Simulation summary

r²SCAN with spin–orbit coupling predicts that marcasite P2Ru (remark: The undoped crystal's own electrons and holes change the coefficient by 10 μV/K or more up to 10¹⁸ per cm³ at 600 K and up to 10¹⁹ at 900 K, and the second set's often at heavier doping and lower temperature too. Those values hang on the gap, and on giving electrons and holes the same relaxation time. r2SCAN usually makes a gap too narrow. HSE06 gives these bands a gap of 1.05 eV) has a undoped conductivity over relaxation time (300 K) of 2.1e-05 ×10¹⁸ per Ω m s, a undoped conductivity over relaxation time (600 K) of 0.026 ×10¹⁸ per Ω m s and a undoped conductivity over relaxation time (900 K) of 0.37 ×10¹⁸ per Ω m s.
HSE06 with spin–orbit coupling predicts that ordered SnSe0.2S0.8 [C2/m, no. 12] has a undoped conductivity over relaxation time (best conducting, 300 K) of 0.62 ×10¹⁸ per Ω m s, a undoped conductivity over relaxation time (best conducting, 600 K) of 4.7 ×10¹⁸ per Ω m s, a undoped conductivity over relaxation time (best conducting, 900 K) of 11 ×10¹⁸ per Ω m s, a undoped conductivity over relaxation time (second, 300 K) of 0.59 ×10¹⁸ per Ω m s, a undoped conductivity over relaxation time (second, 600 K) of 4.7 ×10¹⁸ per Ω m s and a undoped conductivity over relaxation time (second, 900 K) of 11 ×10¹⁸ per Ω m s.